NEVPT2 gives Ba$_{2}$ScInO$_{5}$ in Ima2 (ion: Ni2+, site: Sc) a Ni²⁺ ³A_2 → ³T_2 transition energy of 0.81 eV, a Ni²⁺ ³T_1(F) absorption band energy of 1.46 eV and a Ni²⁺ ³A_2 → ³T_1(P) transition energy of 3.16 eV.
NEVPT2 gives monoclinic zinc tungstate a Ni²⁺ ³A_2 → ³T_2 transition energy of 0.92 eV, a Ni²⁺ ³T_1(F) absorption band energy of 1.61 eV and a Ni²⁺ ³A_2 → ³T_1(P) transition energy of 3.25 eV.